Simulation summary

monoclinic MgZnHgO3 (space group P2/m) / GAM / electron effective mass m*: 0.26 mₑ